First-principles data

crystal, symmetry, functional, electronic DOS in a window of about ±0.2 eV centered on the Fermi energy [states/eV per atom]
PdTa2Te6, C2/m, DFT-HSE06, 0.162